DFT results

monoclinic AuCrSnTe5 in Cm, #8 / r2SCAN+rVV10 / net magnetic moment: 0.00 μB/formula unit
CaAg2US4 in Cm / r²SCAN / net magnetic moment: 2.0 μB/formula unit